DFT results

| Formula | Space group | Case | Method | Remark | Hole effective mass (harmonic mean over directions) [m_e] |
|---|---|---|---|---|---|
| Ca2InO8Sc3 | Cm, no. 8 | - | DFT (PBEsol) | doubtful | 1.379 |
| H16O4P2Sn6 | P-1, no. 2 | (100)-plane biaxial strain: -0.75% | optB88-vdW | - | 1.436 |